Rb2CdO2 in No. 60; DFT (r2SCAN); volume of the conventional unit cell (Z = 4) 423.8 Å³
Y3AlC in Pm-3m; DFT (r2SCAN); volume of the conventional unit cell 116.7 Å³; number of formula units Z 1